DFT results

formula & symmetry & system & functional & remark & result \\
\hline
tetragonal Zn2SiTe4 & I-42m & hole carriers & r2SCAN with spin–orbit coupling & - & thermoelectric power at 600 K and a carrier density of 1e+18 cm⁻³ 626 μV/K; thermoelectric power at 600 K and a carrier density of 1e+19 cm⁻³ 428 μV/K; thermoelectric power at 600 K and a carrier density of 1e+20 cm⁻³ 238 μV/K; thermoelectric power at 600 K and a carrier density of 1e+21 cm⁻³ 92 μV/K \\
tetragonal zinc gallium telluride & P-42m & n-type conduction & HSE06 with spin–orbit coupling & - & thermoelectric power at 600 K and a carrier density of 1e+18 cm⁻³ -496 μV/K; thermoelectric power at 600 K and a carrier density of 1e+19 cm⁻³ -305 μV/K; thermoelectric power at 600 K and a carrier density of 1e+20 cm⁻³ -143 μV/K \\
cubic struvite analogue CsMgAsO4·6H2O & - & hole carriers & HSE06 with spin–orbit coupling & The holes are so heavy that they may hop rather than move in bands, which the calculation assumes & thermoelectric power at 600 K and a carrier density of 1e+18 cm⁻³ 823 μV/K; thermoelectric power at 600 K and a carrier density of 1e+19 cm⁻³ 625 μV/K; thermoelectric power at 600 K and a carrier density of 1e+20 cm⁻³ 426 μV/K; thermoelectric power at 600 K and a carrier density of 1e+21 cm⁻³ 226 μV/K \\
rhombohedral RbDyS2 & R-3m & hole carriers & HSE & - & thermoelectric power at 600 K and a carrier density of 1e+18 cm⁻³ 654 μV/K; thermoelectric power at 600 K and a carrier density of 1e+19 cm⁻³ 456 μV/K; thermoelectric power at 600 K and a carrier density of 1e+20 cm⁻³ 262 μV/K; thermoelectric power at 600 K and a carrier density of 1e+21 cm⁻³ 97 μV/K \\
monoclinic AuSiAs & C2 & hole carriers & r2SCAN with spin–orbit coupling & The undoped crystal's own electrons and holes change the coefficient by 10 μV/K or more up to 10¹⁸ per cm³ at 600 K and up to 10¹⁹ at 900 K, and the second set's often at heavier doping and lower temperature too. Those values hang on the gap, and on giving electrons and holes the same relaxation time. r2SCAN usually makes a gap too narrow. HSE06 gives these bands a gap of 0.78 eV & thermoelectric power at 600 K and a carrier density of 1e+18 cm⁻³ 548 μV/K; thermoelectric power at 600 K and a carrier density of 1e+19 cm⁻³ 401 μV/K; thermoelectric power at 600 K and a carrier density of 1e+20 cm⁻³ 223 μV/K; thermoelectric power at 600 K and a carrier density of 1e+21 cm⁻³ 90 μV/K \\
monoclinic Bi2Sn4Se7 & C2/m & hole carriers & r2SCAN with spin–orbit coupling & The undoped crystal's own electrons and holes change the coefficient by 10 μV/K or more up to 10²⁰ per cm³ at 300 K, up to 10²⁰ at 600 K and up to 10²¹ at 900 K, and the second set's often at heavier doping and lower temperature too. Those values, of which some even have their sign reversed, hang on the overlap, and on giving electrons and holes the same relaxation time. r2SCAN can close a real gap. HSE06 gives these bands no gap & thermoelectric power at 600 K and a carrier density of 1e+18 cm⁻³ -48 μV/K; thermoelectric power at 600 K and a carrier density of 1e+19 cm⁻³ -45 μV/K; thermoelectric power at 600 K and a carrier density of 1e+20 cm⁻³ -12 μV/K; thermoelectric power at 600 K and a carrier density of 1e+21 cm⁻³ 50 μV/K \\
rhombohedral indium monosulfide & R-3m & hole carriers & r2SCAN with spin–orbit coupling & - & thermoelectric power at 600 K and a carrier density of 1e+18 cm⁻³ 557 μV/K; thermoelectric power at 600 K and a carrier density of 1e+19 cm⁻³ 360 μV/K; thermoelectric power at 600 K and a carrier density of 1e+20 cm⁻³ 174 μV/K; thermoelectric power at 600 K and a carrier density of 1e+21 cm⁻³ 50 μV/K \\
cubic BaGe2S5 & Fd-3m & n-type conduction & r2SCAN with spin–orbit coupling & - & thermoelectric power at 600 K and a carrier density of 1e+18 cm⁻³ -679 μV/K; thermoelectric power at 600 K and a carrier density of 1e+19 cm⁻³ -481 μV/K; thermoelectric power at 600 K and a carrier density of 1e+20 cm⁻³ -283 μV/K; thermoelectric power at 600 K and a carrier density of 1e+21 cm⁻³ -98 μV/K \\
orthorhombic Bi2Se3 & Pnma & holes & HSE06 with spin–orbit coupling & - & thermoelectric power at 600 K and a carrier density of 1e+18 cm⁻³ 681 μV/K; thermoelectric power at 600 K and a carrier density of 1e+19 cm⁻³ 483 μV/K; thermoelectric power at 600 K and a carrier density of 1e+20 cm⁻³ 288 μV/K; thermoelectric power at 600 K and a carrier density of 1e+21 cm⁻³ 116 μV/K \\
tetragonal Ruddlesden-Popper Sr3Hf2O7 & - & n-type conduction & r2SCAN with spin–orbit coupling & - & thermoelectric power at 600 K and a carrier density of 1e+18 cm⁻³ -546 μV/K; thermoelectric power at 600 K and a carrier density of 1e+19 cm⁻³ -348 μV/K; thermoelectric power at 600 K and a carrier density of 1e+20 cm⁻³ -157 μV/K; thermoelectric power at 600 K and a carrier density of 1e+21 cm⁻³ -51 μV/K \\
AgSc(SeO4)2 & C2/m & holes & r2SCAN with spin–orbit coupling & The holes are so heavy that they may hop rather than move in bands, which the calculation assumes & thermoelectric power at 600 K and a carrier density of 1e+18 cm⁻³ 782 μV/K; thermoelectric power at 600 K and a carrier density of 1e+19 cm⁻³ 583 μV/K; thermoelectric power at 600 K and a carrier density of 1e+20 cm⁻³ 385 μV/K; thermoelectric power at 600 K and a carrier density of 1e+21 cm⁻³ 185 μV/K \\
6H-zinc selenide & P6_3mc & hole carriers & r2SCAN with spin–orbit coupling & - & thermoelectric power at 600 K and a carrier density of 1e+18 cm⁻³ 589 μV/K; thermoelectric power at 600 K and a carrier density of 1e+19 cm⁻³ 391 μV/K; thermoelectric power at 600 K and a carrier density of 1e+20 cm⁻³ 202 μV/K; thermoelectric power at 600 K and a carrier density of 1e+21 cm⁻³ 77 μV/K \\